Computed values

[r2SCAN] tetragonal Zr₂TiGa₂ (space group P4/mbm): volume = 19.0 Å³ per atom